When amorphous HfO₂-Al₂O₃-TiO₂ (molar ratio 75.3:12.4:12.4) is calculated with r2SCAN+rVV10 (remark: a learned potential made the glass), the minimum thermal conductivity at 300 K (Cahill-Pohl model) is 1.0 W/m·K, the high-temperature k_min from the Cahill model is 1.1 W/m·K, the speed of sound (longitudinal) is 5.18 km/s and the transverse elastic wave velocity is 2.70 km/s. We ran r2SCAN+rVV10 on amorphous Ge35Sb35Se30 (remark: a learned potential made the glass; its conductivities tend to be high) and found that its minimum thermal conductivity at 300 K (Cahill-Pohl model) is 0.36 W/m·K, its high-temperature k_min from the Cahill model is 0.37 W/m·K, its speed of sound (longitudinal) is 2.91 km/s and its transverse elastic wave velocity is 1.62 km/s. When amorphous Si₀.₅₆Al₀.₃₇Zr₀.₀₇O₁.₆₆N₀.₁₁ is calculated with r2SCAN+rVV10 (remark: a learned potential made the glass), the minimum thermal conductivity at 300 K (Cahill-Pohl model) is 1.2 W/m·K, the high-temperature k_min from the Cahill model is 1.4 W/m·K, the speed of sound (longitudinal) is 6.43 km/s and the transverse elastic wave velocity is 3.78 km/s. When amorphous Te₃₅Ge₃₃Se₃₂ is calculated with r2SCAN+rVV10 (remark: a learned potential made the glass; its conductivities tend to be high), the minimum thermal conductivity at 300 K (Cahill-Pohl model) is 0.26 W/m·K, the high-temperature k_min from the Cahill model is 0.27 W/m·K, the speed of sound (longitudinal) is 2.30 km/s and the transverse elastic wave velocity is 1.25 km/s. When amorphous Al₂O₃-SiO₂-P₂O₅-Li₂O (molar ratio 36.4:45:11.6:7) is calculated with r2SCAN+rVV10 (remark: a learned potential made the glass), the minimum thermal conductivity at 300 K (Cahill-Pohl model) is 1.2 W/m·K, the high-temperature k_min from the Cahill model is 1.4 W/m·K, the speed of sound (longitudinal) is 6.14 km/s and the transverse elastic wave velocity is 3.57 km/s. We ran r2SCAN+rVV10 on amorphous Zn₀.₇₇Sn₀.₂₃O₁.₂₃ (remark: a learned potential made the glass) and found that its minimum thermal conductivity at 300 K (Cahill-Pohl model) is 0.96 W/m·K, its high-temperature k_min from the Cahill model is 1.1 W/m·K, its speed of sound (longitudinal) is 5.17 km/s and its transverse elastic wave velocity is 2.58 km/s. We ran r2SCAN+rVV10 on amorphous Se₅₁Te₃₆Ge₁₃ (remark: a learned potential made the glass; its conductivities tend to be high) and found that its minimum thermal conductivity at 300 K (Cahill-Pohl model) is 0.23 W/m·K, its high-temperature k_min from the Cahill model is 0.23 W/m·K, its speed of sound (longitudinal) is 2.08 km/s and its transverse elastic wave velocity is 1.12 km/s. When amorphous Si₀.₉₃Al₀.₀₇O₀.₅₉N₀.₉₂ is calculated with r2SCAN+rVV10 (remark: a learned potential made the glass), the minimum thermal conductivity at 300 K (Cahill-Pohl model) is 1.5 W/m·K, the high-temperature k_min from the Cahill model is 2.0 W/m·K, the speed of sound (longitudinal) is 8.58 km/s and the transverse elastic wave velocity is 5.05 km/s. We ran r2SCAN+rVV10 on amorphous S₄₄Se₃₇As₁₉ (remark: a learned potential made the glass; its conductivities tend to be high) and found that its minimum thermal conductivity at 300 K (Cahill-Pohl model) is 0.26 W/m·K, its high-temperature k_min from the Cahill model is 0.27 W/m·K, its speed of sound (longitudinal) is 2.20 km/s and its transverse elastic wave velocity is 1.14 km/s. We ran r2SCAN+rVV10 on amorphous S₅₀Ge₃₅Sb₁₅ (remark: a learned potential made the glass; its conductivities tend to be high) and found that its minimum thermal conductivity at 300 K (Cahill-Pohl model) is 0.40 W/m·K, its high-temperature k_min from the Cahill model is 0.41 W/m·K, its speed of sound (longitudinal) is 2.99 km/s and its transverse elastic wave velocity is 1.70 km/s. When amorphous Ta68Nb18Al14 oxide is calculated with r2SCAN+rVV10 (remark: a learned potential made the glass), the minimum thermal conductivity at 300 K (Cahill-Pohl model) is 0.82 W/m·K, the high-temperature k_min from the Cahill model is 0.89 W/m·K, the speed of sound (longitudinal) is 4.25 km/s and the transverse elastic wave velocity is 2.43 km/s. When amorphous In61Ga26Sn13 oxide is calculated with r2SCAN+rVV10 (remark: a learned potential made the glass), the minimum thermal conductivity at 300 K (Cahill-Pohl model) is 0.94 W/m·K, the high-temperature k_min from the Cahill model is 1.1 W/m·K, the speed of sound (longitudinal) is 5.15 km/s and the transverse elastic wave velocity is 2.60 km/s.